Calculated properties

With PBEsol, we obtain for BaW2Se6 (space group C2/m) a unit cell volume (Z = 2) of 495.1 Å³.
With r2SCAN, we obtain for LiMgVO4 (space group Imma) a unit cell volume (Z = 4) of 279.4 Å³.
Calculations on ThC (thorium monocarbide) (space group P-62m) with r2SCAN yield a unit cell volume (Z = 6) of 222.2 Å³.
With r2SCAN, we obtain for In3Al3NP5 (space group P3m1) a conventional cell volume (12 atoms) of 255.8 Å³.